Computed values

Compound & Space group & Method & Remark & Result \\
\hline
ZnAlAsS & R3m & r²SCAN & - & unit-cell volume (hexagonal axes, Z = 3) 259.1 Å³ \\
InMoF6 & Fm-3m, cubic & r2SCAN+U & - & volume of the conventional unit cell 562.2 Å³; number of atoms in the cell 32; volume per atom 17.57 Å³ \\
ZnGa2O4 spinel & - & HSE & - & conventional cell volume (Z = 8) 582.7 Å³ \\
W2NbB2 & P4/mbm, tetragonal & GGA-PBEsol & - & volume of the unit cell (Z = 2) 116.9 Å³ \\
In2ZrC & P63/mmc & PET-OMAD-S (machine-learned potential) & doubtful: it relaxed to a cell whose proportions differ from the given one's by over 8% & volume of the conventional unit cell 147.0 Å³; number of atoms in the cell 8; volume per atom 18.38 Å³ \\
B2 CoGa & - & WC & - & unit-cell volume (Z = 1) 23.35 Å³ \\
AsO2 & Pnma, orthorhombic & SevenNet-0+D3(BJ) (machine-learned potential) & - & unit-cell volume (Z = 8) 332.4 Å³; volume per atom 13.85 Å³ \\
Sr3La2O5 & I4/mmm, tetragonal & r²SCAN & - & cell volume V 342.4 Å³; number of formula units Z 2 \\
Ba2CuO2I & Pmmn, orthorhombic & r2SCAN+rVV10 & - & volume of the conventional unit cell (Z = 2) 346.7 Å³ \\
Ba2AsCl & P4/mmm & WC & - & cell volume V (4 atoms) 137.6 Å³ \\
C4H9NO2Se & P-1 & rVV10 & - & volume of the unit cell (Z = 2) 305.8 Å³ \\
Hf5Ga6 & Cmmm & GGA-PBEsol & - & unit cell volume (22 atoms) 397.9 Å³ \\
Sn3GeO8 & Immm, orthorhombic & MACE-MPA-0 (machine-learned potential) & - & unit cell volume 284.0 Å³; number of formula units Z 2 \\
AuMnSi & F-43m & GGA-PBE & - & unit cell volume (12 atoms) 215.8 Å³ \\
Ba2Ir2Al7Cd & P2/m, monoclinic & GGA-PBEsol & - & cell volume (Z = 1) 257.2 Å³ \\
TlRbH2 & P4/mmm & GGA-PBE & - & volume of the conventional unit cell 85.81 Å³; number of atoms in the cell 4 \\
HfPdNiAl & P-3m1, trigonal & r²SCAN & - & volume of the conventional unit cell 123.9 Å³; number of atoms in the cell 8 \\
AgScSe2 & R-3m, rhombohedral & r²SCAN & - & cell volume V (hexagonal axes, Z = 3) 264.4 Å³ \\
BaSeS & Cc, monoclinic & PBE+D3 & - & unit cell volume (12 atoms) 375.8 Å³ \\
Li6O2Te & P-31m, trigonal & HSE & - & conventional cell volume 131.8 Å³; number of formula units Z 1 \\
InNbO4 & Cmmm, orthorhombic & MACE-MPA-0 (machine-learned potential) & - & volume of the conventional unit cell (12 atoms) 155.6 Å³ \\
MgSc2Ir & Fm-3m, cubic & GGA-PBEsol & - & unit cell volume 289.7 Å³; number of formula units Z 4; volume per atom 18.11 Å³ \\
bct Sn & I4/mmm & GGA-PBEsol & - & volume of the unit cell 52.75 Å³; number of atoms in the cell 2; volume per atom 26.37 Å³ \\
Ta3Mo5 & Cmmm, orthorhombic & GAM & - & unit-cell volume (16 atoms) 264.6 Å³ \\